According to DFT (r2SCAN), AlCuF7Na2 (Imma) has a NN Al–F separation of 1.80 angstrom, a NN Cu–F separation of 1.88 angstrom and a NN Na–F separation of 2.21 angstrom.
According to DFT (r2SCAN), DyTl (Pm-3m) has a NN Dy–Tl separation of 3.26 angstrom.
At the DFT (r2SCAN) level, FePd3Zn2 (P4/mmm) shows a NN Pd–Zn separation of 2.64 angstrom and a NN Fe–Pd separation of 2.66 angstrom.
At the DFT (r2SCAN) level, Au7LaZn5 (Imm2) shows a shortest Zn–Zn distance of 2.59 angstrom, a NN Au–Zn separation of 2.63 angstrom, a shortest Au–Au distance of 2.86 angstrom and a NN La–Au separation of 3.07 angstrom.
According to r2SCAN+rVV10, Cl3ISr2 (Amm2) has a NN Sr–Cl separation of 2.87 angstrom and a NN Sr–I separation of 3.25 angstrom.
At the DFT (r2SCAN) level, AuK2O2Rb (Pnnm) shows a NN Au–O separation of 2.01 angstrom, a NN K–O separation of 2.54 angstrom and a NN Rb–O separation of 2.99 angstrom.
At the DFT (r2SCAN) level, BaPt2 (Fd-3m) shows a shortest Pt–Pt distance of 2.82 angstrom and a NN Ba–Pt separation of 3.31 angstrom.
At the r2SCAN+rVV10 level, CsP5 (Pmc21) shows a shortest P–P distance of 2.14 angstrom and a NN Cs–P separation of 3.46 angstrom.
According to r2SCAN+U, Co2TiO4 (Imma) has a NN Ti–O separation of 1.95 angstrom and a NN Co–O separation of 1.96 angstrom.
At the r2SCAN+rVV10 level, Bi2CoLa6 (Amm2) shows a NN La–Co separation of 2.89 angstrom and a NN La–Bi separation of 3.39 angstrom.
At the DFT (r2SCAN) level, As3FeNi12 (P4/mmm) shows a NN Fe–Ni separation of 2.48 angstrom, a shortest Ni–Ni distance of 2.48 angstrom and a NN Ni–As separation of 2.51 angstrom.
According to DFT (r2SCAN), Cu3Nb2O8 (P-1) has a NN Nb–O separation of 1.85 angstrom and a NN Cu–O separation of 1.91 angstrom.
According to DFT (r2SCAN), CrNi5Rh6 (Cmmm) has a NN Ni–Rh separation of 2.58 angstrom and a NN Cr–Rh separation of 2.59 angstrom.
According to DFT (r2SCAN), PRh2Sr3 (R-3c) has a NN Rh–P separation of 2.23 angstrom and a NN Sr–Rh separation of 3.16 angstrom.
According to DFT (r2SCAN), Rb2Ga2As2O7 (P-3m1) has a NN Ga–O separation of 1.76 angstrom, a NN As–O separation of 1.79 angstrom and a NN Rb–O separation of 2.98 angstrom.
At the DFT (r2SCAN) level, Co2RhS4 (C2/m) shows a NN Co–S separation of 2.20 angstrom and a NN Rh–S separation of 2.39 angstrom.